Q: What does r2SCAN+rVV10 give for C18H26CuN4O4 (P-1, triclinic)?
A: The unit cell volume is 455.8 Å³ and the number of atoms in the cell is 53.

Q: What does PBEsol give for ScAlN2 (I41/amd, tetragonal)?
A: The unit cell volume is 158.1 Å³ and the number of formula units Z is 4.

Q: What does r²SCAN give for ordered In0.5Ga0.5As (Pmn21, orthorhombic)?
A: The volume of the conventional unit cell (8 atoms) is 204.0 Å³ and the volume per atom is 25.50 Å³.

Q: What does revTPSS give for BiAlO3 (R3m, rhombohedral)?
A: The cell volume (hexagonal axes, 15 atoms) is 165.9 Å³ and the volume per atom is 11.06 Å³.